DFT results

B2 LiAg / PET-OMAD-S (machine-learned potential) / orientation-averaged linear thermal expansion coefficient αL(300 K) 34.06 ppm/K / thermodynamic Grüneisen parameter γth at room temperature 1.992 / Cp (300 K) 47.16 J/(mol K) / third-law entropy at 298.15 K 67.10 J/(mol K)
Co1 S4 Ti2 (space group Fd-3m) / PBEsol, quasi-harmonic to first order, at constant pressure, with the electrons' part, if any / Cp at room temperature (PBEsol) 159.6 J/(mol K)